Simulation summary

formula  space group  method  cell volume [Å³]  number of atoms in the cell
W4MnSi2  Ima2  r2SCAN  794.6  56